Simulation summary

## half-Heusler IrSbTi in #216, at 300 K
r2SCAN results
lattice thermal conductivity: 22 W/(m K)
isotopically pure lattice thermal conductivity: 22 W/(m K)
lattice thermal conductivity in 100 nm grains: 11 W/(m K)
lattice thermal diffusivity: 11 mm²/s
isochoric heat capacity: 2.01 MJ/(m³ K)
heat capacity weighted anharmonic linewidth percent of frequency: 0.44

## AgTe in #62
HSE06 results
theoretical band gap: 0.84 eV
measured: band gap 0.73 eV (orthorhombic)

## C6H8Cl2N2O2Zn in Pc, holes
HSE06 + SOC results
remark: The holes are so heavy that they may hop rather than move in bands, which the calculation assumes
Seebeck coefficient at 600 K (doping 1e+18 per cm³): 770 μV/K
Seebeck coefficient at 600 K (doping 1e+19 per cm³): 571 μV/K
Seebeck coefficient at 600 K (doping 1e+20 per cm³): 372 μV/K
Seebeck coefficient at 600 K (doping 1e+21 per cm³): 167 μV/K

## SbSn in #53, 4 + 4 superlattice
r2SCAN results
density of states within about 0.4 eV of the Fermi level: 0.462 states/eV per atom

## Ba2PtP2 in C2/m
r²SCAN+rVV10 results
states at Fermi level with spin-orbit coupling: 0.41 per eV per atom

## TaNb6Bi in Pm-3
r2SCAN results
absorption of a small sphere in water (400 to 700 nm): 12 μm²/μm³
absorption of a small sphere in water (700 to 1350 nm): 3.2 μm²/μm³

## Ti6CN in P-31c
r2SCAN results
colour CIELAB (L*): 77
colour CIELAB (a*): 1
colour CIELAB (b*): 5
colour CIELAB (C*): 5

## As₂Sc₃Te in #139
r2SCAN results
absorption of a small sphere in water (400 to 700 nm): 11 μm²/μm³
absorption of a small sphere in water (700 to 1350 nm): 8.6 μm²/μm³